compound & symmetry & method & remark & result \\
\hline
BaMg2Au4Al intermetallic & No. 166 & r2SCAN & - & absorption of a small sphere in water (400 to 700 nm) 15 μm²/μm³; absorption of a small sphere in water (700 to 1350 nm) 4.5 μm²/μm³ \\
VAl intermetallic & No. 63 & LDA & - & density of states within about 0.2 eV of the Fermi level 0.684 states/eV per atom; mean Fermi velocity 2.999 10⁵ m/s \\
K2CdGeS4 & I-42m & PBEsol+D3(BJ) & doubtful & electron effective mass 0.56 electron masses \\
Fm-3m LiF(100) on P4/nmm BiOBr(001) & - & r²SCAN+rVV10 & - & work of separation 0.225 J/m²; shortest distance across 2.99 Å; interface dipole -0.365 eV \\